Calculated properties

Ni(001) on a S-ended Ti2SC(0001) substrate was studied in r2SCAN+rVV10, where its separation work equals 2.72 J m-2, its adhesion energy W_ad (capped at twice the metal's surface energy) equals 2.72 J m-2, its contact angle equals 94 deg and its interfacial distance equals 1.65 Å.

F-43m GaN(110) on P42/nmc HfO2(100) was studied in r2SCAN+rVV10, where its ideal work of separation (W_sep) equals 1.73 J m-2, its minimum interfacial distance equals 1.89 Å and its interfacial dipole shift equals 0.984 eV.

Within r2SCAN+rVV10, CuSe2(010) (Pnnm) on Fe2B(001) (I4/mcm) is found to have an ideal work of separation (W_sep) of 2.18 J m-2, a minimum interfacial distance of 2.02 Å and a work function difference (CuSe2 minus Fe2B) of -0.04 eV.

Within r2SCAN+rVV10, InGaSb2(001) (P-4m2) [zincblende (100)] on RbCaF3(100) (Pm-3m) is found to have an ideal work of separation (W_sep) of 0.50 J m-2, a minimum interfacial distance of 1.99 Å and an interfacial dipole shift of 1.90 eV.

Pnma Ir3Si4(100) on Pnma SrHfO3(010) was studied in r2SCAN+rVV10 (remark: this method failed a lab check: work of separation), where its ideal work of separation (W_sep) equals 1.78 J m-2.

Within r2SCAN+rVV10, MoS2(0001) (R3m) on PdSe(001) (P42/mbc) is found to have an ideal work of separation (W_sep) of 0.564 J m-2, a minimum interfacial distance of 2.44 Å and an interfacial dipole shift of -0.458 eV.

AgScO2(01-12) (R-3m) on LiF(100) (Fm-3m) was studied in r2SCAN+rVV10, where its ideal work of separation (W_sep) equals 0.58 J m-2, its minimum interfacial distance equals 1.94 Å and its interfacial dipole shift equals 1.16 eV.

InSe(0001) (P-6m2) on LuVO4(100) (I41/amd) was studied in r2SCAN+rVV10, where its ideal work of separation (W_sep) equals 0.275 J m-2, its minimum interfacial distance equals 3.09 Å and its interfacial dipole shift equals 0.0333 eV.

Within r2SCAN+rVV10, Th(100) (Fm-3m) on Nb4N5(001) (I4/m) is found to have an ideal work of separation (W_sep) of 2.83 J m-2, a minimum interfacial distance of 2.44 Å and a work function difference (Th minus Nb4N5) of 0.614 eV.

Within r2SCAN+rVV10, Fm-3m NbC(100) on Fm-3m Cu(111), fit 2 is found to have an ideal work of separation (W_sep) of 2.29 J m-2, a minimum interfacial distance of 2.04 Å and a work function difference (NbC minus Cu) of -1.31 eV.

Within r2SCAN+rVV10, Au(111) on SiO2(100) (rutile structure) (remark: this method failed a lab check: a work of adhesion's change between two substrates) is found to have a separation work of 0.37 J m-2, an adhesion energy W_ad (capped at twice the metal's surface energy) of 0.37 J m-2 and a contact angle of 134 deg. In experiments on Au on SiO2, the work of adhesion is 0.246 J/m² (1373 K, liquid metal, in high vacuum, sessile drop).

Within r2SCAN+rVV10, BeS(110) (F-43m) on ZnTiO3(0001) (R-3) is found to have an ideal work of separation (W_sep) of 0.405 J m-2, a minimum interfacial distance of 2.46 Å and an interfacial dipole shift of -0.374 eV.

Im-3m Cr(100) on R-3m PtCoO2(01-12) was studied in r2SCAN+rVV10, where its ideal work of separation (W_sep) equals 3.31 J m-2, its minimum interfacial distance equals 2.06 Å and its work function difference (Cr minus PtCoO2) equals -1.24 eV.

Within r2SCAN+rVV10, LaYO3(100) (Pnma) on LaScO3(001) (Pnma) is found to have an ideal work of separation (W_sep) of 2.57 J m-2, a minimum interfacial distance of 2.08 Å and an interfacial dipole shift of 0.36 eV.

Within r2SCAN+rVV10, Mo2GaC(0001) (P63/mmc) on K3As(0001) (P63/mmc) (remark: this method failed a lab check: work of separation) is found to have an ideal work of separation (W_sep) of 1.16 J m-2.

In(101) on a LiTaO3(10−10) substrate was studied in r2SCAN+rVV10 (remark: this method failed a lab check: a work of adhesion's change between two substrates), where its separation work equals 0.460 J m-2, its adhesion energy W_ad (capped at twice the metal's surface energy) equals 0.455 J m-2 and its contact angle equals 96.9 deg.

MgCl2(0001) (P-3m1) on SrF2(111) (Fm-3m) was studied in r2SCAN+rVV10, where its ideal work of separation (W_sep) equals 0.183 J m-2, its minimum interfacial distance equals 3.07 Å and its interfacial dipole shift equals -0.175 eV.

Within r2SCAN+rVV10, Bi2O2Te(103) (I4/mmm) on RbPrSe2(10-11) (R-3m) is found to have an ideal work of separation (W_sep) of 0.77 J m-2 and a minimum interfacial distance of 2.32 Å.

YF3(010) (Pnma) on SnS(100) (Pnma) was studied in r2SCAN+rVV10, where its ideal work of separation (W_sep) equals 0.27 J m-2, its minimum interfacial distance equals 2.89 Å and its interfacial dipole shift equals 0.08 eV.

TiSe2(0001) (P-3m1) on SrTe(100) (Fm-3m) was studied in r2SCAN+rVV10 (remark: this method failed a lab check: work of separation), where its ideal work of separation (W_sep) equals 0.380 J m-2.

MgAl2Se4(0001) (R-3m) on K3Sb(0001) (P63/mmc) was studied in r2SCAN+rVV10, where its ideal work of separation (W_sep) equals 0.225 J m-2 and its minimum interfacial distance equals 3.46 Å.

Within r2SCAN+rVV10, PbTi3O7(101) (P21/m) on CdCl2(0001) (R-3m), lattice match 2 is found to have an ideal work of separation (W_sep) of 0.320 J m-2, a minimum interfacial distance of 2.22 Å and an interfacial dipole shift of -0.435 eV.

Within r2SCAN+rVV10, Fm-3m Au(100) on R-3m GaGeTe(0001) (remark: this method failed a lab check: work of separation) is found to have an ideal work of separation (W_sep) of 0.688 J m-2.

SiGe(110) (F-43m) on IrP3(110) (Im-3) was studied in r2SCAN+rVV10, where its ideal work of separation (W_sep) equals 2.51 J m-2, its minimum interfacial distance equals 2.34 Å and its interfacial dipole shift equals 0.377 eV.